Calculated properties

## BiSbS2I2 (No. 26)
PBE+D3(BJ) results
remark: doubtful
hole mass (harmonic mean over directions): 0.499 m_e

## Tl2AlF5 (P4/mmm), (100) surface
r2SCAN+rVV10 results
surface ionization energy: 6.47 eV

## SmCd2 (P6/mmm)
PBEsol, harmonic results
lowest optical phonon at Γ (negative if imaginary) by PBEsol: 71 cm⁻¹
highest phonon at Γ without the LO shift by PBEsol: 149 cm⁻¹
lowest phonon among the waves that double the cell (negative if imaginary) by PBEsol: 40 cm⁻¹
most imaginary phonon (negative, or 0 if there is none) by PBEsol: 0 cm⁻¹
top of the phonon spectrum by PBEsol: 159 cm⁻¹
mean phonon frequency by PBEsol: 94 cm⁻¹

## Li3Sn (No. 166)
r2SCAN, for the best-conducting or the mean polarisation results
remark: above a zero of ε1 at 1.33 eV that is too damped to count
energy of the lowest plasmon for the best-conducting or the mean polarisation: 12.11 eV

## Cs2K3AgAs2 (No. 160)
r2SCAN+rVV10 results
formation energy: -0.48 eV/atom

## zinc-blende BP, +3% (001) biaxial strain
GW (G0W0 from PBE) results
computed band gap: 1.35 eV
measured: unstrained BP (adamantine, F-43m): band gap 2.0 eV (300 K)

## HfVB4 (No. 191)
r²SCAN results
shear modulus: 247.4 GPa
Young's modulus: 569 GPa

## Cd2HgSe3 (I-4m2)
Stillinger-Weber (force field) results
volume: 27.8 Å³/atom

## NiPtO2(OH)2 (No. 43)
r2SCAN+U results
computed least direct gap: 1.96 eV

## LiCa2Mg (P4/mmm)
r²SCAN results
density: 1.45 g/cm³
energy above competing phases: 20 meV/atom
cohesive energy: 1.90 eV/atom
states at Fermi level: 0.82 per eV per atom

## AgHg(CO3)F (No. 1)
r²SCAN results
computed band gap: 1.18 eV

## CdZnS2 (R3m)
LDA results
volume: 21.0 Å³/atom

## TiTaAl6 (Cmmm)
PET-MAD-S 1.6 (machine-learned potential) results
bulk modulus: 112 GPa

## Co9P (No. 83)
PBE results
largest atomic moment: 1.67 μB
magnetisation: 1.43 T
size of the spin polarisation at Fermi level: 63 %
lead of parallel spins over the best other order: 79 meV per magnetic atom

## CdAl2O(BO3)2 (No. 155)
r2SCAN+rVV10 results
volume: 12.7 Å³/atom

## TiNiCu (No. 107)
r²SCAN results
formation energy: -0.31 eV/atom